Task: estimate the HSE06 hybrid DFT result for Na2PaPuSe4 in P2/m.
Answer: theoretical single-spin-channel band gap 3.13 eV

Task: estimate the HSE06 hybrid DFT result for Br8Cs3Mn2 in R-3m.
Answer: theoretical single-spin-channel band gap 5.62 eV

Task: estimate the HSE06 hybrid DFT result for CdInNa2O4 in P2/m.
Answer: theoretical single-spin-channel band gap 3.89 eV

Q: What does HSE06 hybrid DFT give for Mn3O8Sb in P63mc?
A: The theoretical single-spin-channel band gap is 4.61 eV.